Calculated properties

When Mg3(BO3)2 (magnesium orthoborate) in Pnnm, #58 is calculated with r2SCAN, the electron effective mass is 0.46 m_e.
When In2Te in I4/mmm, #139 is calculated with r2SCAN+rVV10, the solar-weighted absorptance of a planar surface is 40 %, the plasmonic quality factor −ε1/ε2 at 633 nm is 0.00, the reflectance at 633 nm is 61 %, the T_vis (daylight, 10 nm thick film) is 11 % and the polarization contrast in reflectance at 633 nm is 1 points.